DFT results

CdBe4Te5 [I-4m2, no. 119]; r²SCAN+rVV10; mass density 5.31 g/cm^3; energy above the convex hull of competing phases 34 meV per atom; E_coh 3.38 eV per atom
Mg3ZnSe4 [P-43m, no. 215]; r2SCAN; mass density 3.727 g/cm^3; average nearest-neighbor distance 2.511 Å; unit-cell edge length a 5.871 Å; mean bond length between the Mg site and its 4 nearest neighbours 2.564 Å
Ca2In2O5 [Ima2, no. 46]; r2SCAN; mass density 5.08 g/cm^3
Bi5Ru2O12 [C2/m, no. 12]; r2SCAN; mass density 8.73 g/cm^3; energy above the convex hull of competing phases 22 meV per atom; E_coh 4.29 eV per atom
amorphous B53P26Si21 oxide; r²SCAN+rVV10 (remark: a learned potential made the glass); ρ 2.24 g/cm^3
L10 FeCo; r2SCAN; mass density 8.342 g/cm^3; average nearest-neighbor distance 2.457 Å; unit-cell edge length a 2.837 Å; c-axis lattice parameter 2.838 Å; mean bond length between the Fe site and its 12 nearest neighbours 2.584 Å; vs expt.: FeCo (wairauite, Pm-3m): density = 8.2 g/cm³
Na3InAs2 [Ibam, no. 72]; r²SCAN+rVV10; mass density 3.69 g/cm^3; energy above the convex hull of competing phases 48 meV per atom; E_coh 2.58 eV per atom
LiTcF6 [Fm-3m, no. 225]; r2SCAN; mass density 3.12 g/cm^3
a-Fe44B32Co24; r2SCAN (remark: a learned potential made the glass); ρ 7.427 g/cm^3; average number of nearest neighbors per atom 12.013; average distance between bonded atoms 2.389 Å; ΔE_form -0.038 eV per atom
CdSb2 [P21/c, no. 14]; r²SCAN+rVV10; mass density 5.60 g/cm^3; energy above the convex hull of competing phases 31 meV per atom; E_coh 2.33 eV per atom
PbCdSn2Se4 [I4/mmm, no. 139]; r2SCAN; mass density 6.768 g/cm^3; average nearest-neighbor distance 2.903 Å; unit-cell edge length a 6.015 Å; c-axis lattice parameter 11.84 Å; mean bond length between the Se site and its 6 nearest neighbours 2.993 Å
cubic strontium fluoride; r²SCAN+rVV10; mass density 4.36 g/cm^3; energy above the convex hull of competing phases -860 meV per atom; E_coh 5.52 eV per atom; vs expt.: density = 4.28 g/cm³ (CaF2 type, powder, 301 K, X-ray diffraction), cohesive energy = 5.29 eV per atom (fluorite)
Li2Sr5Ca10Si4S18 [R-3m, no. 166]; r²SCAN+rVV10; mass density 2.83 g/cm^3; energy above the convex hull of competing phases 50 meV per atom; E_coh 4.87 eV per atom
CuCr5Se8 [F-43m, no. 216], +2.4% biaxial strain in the (001) plane; r2SCAN; mass density 5.452 g/cm^3; average nearest-neighbor distance 2.457 Å; smallest first-neighbour distance of chromium 2.452 Å; maximum distance from Cr to its first-shell neighbors 2.573 Å; lattice strain perpendicular to the (001) planes -3.722 %
amorphous W46Ta29N15Co10; r2SCAN (remark: a learned potential made the glass); ρ 16.171 g/cm^3; average number of nearest neighbors per atom 11.5; average distance between bonded atoms 2.782 Å; ΔE_form 0.020 eV per atom
amorphous Pb50Bi20Ba10Te20 oxide; r²SCAN+rVV10 (remark: a learned potential made the glass); ρ 7.35 g/cm^3